Calculated properties

monoclinic C$_5$H$_9$Cl$_5$MoNO$_2$ [No. 4]
functional: r2SCAN+rVV10
magnetic moment: 0.04 μB per atom

tetragonal Ga$_2$Co$_5$Mn [No. 123]
functional: r2SCAN
magnetic moment: 1.28 μB per atom

cubic Cr$_4$ZnCuS$_8$ [No. 216]
functional: r2SCAN
magnetic moment: 0.79 μB per atom

tetragonal CoRu$_3$Ta$_4$ [No. 139]
functional: r2SCAN
magnetic moment: 0.16 μB per atom